DFT results

Crystal & Symmetry & Theory & Result \\
\hline
La4SOSe4 & Amm2, #38 & LDA & unit-cell volume (Z = 2) 498.4 Å³ \\
Hg$_{3}$BeS$_{4}$ & I$\bar{4}$2m, #121 & PET-OMat-S (machine-learned potential) & unit-cell volume 368.7 Å³; number of atoms in the cell 16 \\
MoN$_{2}$F$_{4}$ & P$\bar{1}$, #2 & r2SCAN+U+rVV10 & unit-cell volume 109.5 Å³; number of formula units Z 1; volume per atom 15.65 Å³ \\
TaBiLi$_{2}$O$_{6}$ & P2/c, #13 & r2SCAN+rVV10 & unit-cell volume (Z = 2) 229.2 Å³ \\
Ta$_{2}$ScYO$_{8}$ & P2, #3 & PBEsol & unit-cell volume 144.9 Å³; number of atoms in the cell 12; volume per atom 12.07 Å³ \\
CH$_{4}$N$_{2}$Te & Pnma, #62 & HSE06+D3 & unit-cell volume (32 atoms) 452.8 Å³ \\
ScMnLa$_{2}$Se$_{6}$ & P2$_{1}$/c, #14 & r2SCAN+rVV10 & unit-cell volume 493.8 Å³; number of atoms in the cell 20 \\
In$_{2}$ScYN$_{4}$ & P4mm, #99 & r2SCAN+D3(BJ)-ATM & unit-cell volume 102.3 Å³; number of formula units Z 1 \\